Crystal	Space group	Theory	Result
Zr5Pb3	No. 193	BEEF-vdW	unit cell volume (Z = 2) 384.6 Å³
K5BiO5	No. 12	r2SCAN	conventional cell volume 413.4 Å³; number of atoms in the cell 22
In3GaPSb3	Amm2	MACE-MPA-0 (machine-learned potential)	volume of the conventional unit cell 516.2 Å³; number of atoms in the cell 16
TaPd2Cu	No. 59	r2SCAN	unit cell volume (Z = 2) 116.4 Å³; volume per atom 14.55 Å³
MgAg3Ga2	No. 59	r2SCAN	conventional cell volume 205.6 Å³; number of atoms in the cell 12
LiRhH	No. 123	r2SCAN	unit cell volume 27.57 Å³; number of formula units Z 1; volume per atom 9.190 Å³
Au2Sn3Pb	No. 115	GAM	cell volume 173.7 Å³; number of atoms in the cell 6
In3AlNAs3	No. 8	MS-PBEl	unit cell volume (16 atoms) 378.4 Å³; volume per atom 23.65 Å³